{"compound": "HfCrSb4", "space_group": "#8", "method": "DFT (r2SCAN)", "B0 [GPa]": 62}
{"compound": "LaPu2N4", "space_group": "#36", "method": "DFT (r2SCAN)", "electron density-of-states effective mass [m_e]": 0.98, "effective density of states at the conduction band edge at 300 K [per cm³]": 2.4e+19, "separation between the lowest conduction band and the next one of the same spin [eV]": 0.19, "E_CBM(opposite spin) − E_CBM [eV]": 0.51, "mh [m_e]": 3.2, "hole density-of-states effective mass [m_e]": 5.2}
{"compound": "Ac3MnGa2O9", "space_group": "#12", "method": "r²SCAN+U", "magnetization M [Bohr magnetons per atom]": 0.27}
{"compound": "Cu4Ga3", "space_group": "R-3", "method": "DFT (r2SCAN)", "hyperbolic bandwidth [eV]": 0.00, "⟨ε2^inter⟩ (800–2500 nm)": 50}
{"compound": "Tl2TiTe3O12", "space_group": "#5", "method": "DFT (r2SCAN)", "Te–O nearest-neighbor distance [Å]": 1.87, "Ti–O nearest-neighbor distance [Å]": 1.94, "Tl–O nearest-neighbor distance [Å]": 3.01}
{"compound": "CaLaPd4Si4", "space_group": "#123", "method": "DFT (r2SCAN)", "interband imaginary permittivity ε″ at 0.5 eV": 56, "interband imaginary permittivity ε″ at 0.75 eV": 43, "interband imaginary permittivity ε″ at 1 eV": 30, "interband imaginary permittivity ε″ at 1.25 eV": 24, "interband imaginary permittivity ε″ at 1.5 eV": 17, "interband imaginary permittivity ε″ at 2 eV": 8.4}
{"compound": "Ba12RhPt5", "space_group": "#12", "method": "r²SCAN+rVV10", "Ba–Rh nearest-neighbor distance [Å]": 3.04, "Ba–Pt nearest-neighbor distance [Å]": 3.10}
{"compound": "alpha-PbO2-type SnO2", "space_group": "Pbcn", "system": "Cl on O's site, in the growth that favours it most", "method": "r²SCAN with HSE06 band edges", "remark": "further charges may be stable", "E_form at the VBM (q = 0) [eV]": 2.53}